r²SCAN+rVV10 predicts that a film of TiSi(210) on Sc2O3(100) has a minimum distance across the interface d_min of 1.86 Å and an interfacial dipole energy of 2.59 eV.

r²SCAN+rVV10 predicts that a film of SrPd5(11-21) on MgPdF6(01-12) has a minimum distance across the interface d_min of 2.05 Å and an interfacial dipole energy of -3.33 eV.

r²SCAN+rVV10 gives P63/m Nb3Te4(10-10) on Pnnm FeAs2(010) a minimum distance across the interface d_min of 2.53 Å and an interfacial dipole energy of -1.32 eV.

r²SCAN+rVV10 gives a film of MoP(10-10) on CaCd2As2(0001) a minimum distance across the interface d_min of 2.44 Å and an interfacial dipole energy of 1.19 eV.